Calculated properties

Calculations on Pb2Ni2O7 (Fd-3m) with r2SCAN yield a cell volume V of 964.5 Å³ and a number of formula units Z of 8.
Calculations on Rh2TiGe (Fm-3m) with HSE06 yield a unit cell volume (Z = 4) of 225.2 Å³.